Calculated properties

BiBaSb (P3m1, #156) | r2SCAN+rVV10 | energy above the convex hull: 89 meV atom⁻¹ | cohesive energy (E_coh): 3.30 eV per atom | DOS at the Fermi level: 0.18 per eV per atom | bare electronic specific heat coefficient γ: 1.26 mJ/(mol K²) | mass per unit volume: 6.88 g/cm^3 | formation energy E_f calculated with spin–orbit coupling (SOC): -0.781 eV per atom
NbZrMg2N4 (P2/m, #10) | DFT-r2SCAN | energy above the convex hull: 69 meV atom⁻¹ | cohesive energy (E_coh): 5.73 eV per atom | DOS at the Fermi level: 0.22 per eV per atom | bare electronic specific heat coefficient γ: 4.16 mJ/(mol K²) | mass per unit volume: 5.49 g/cm^3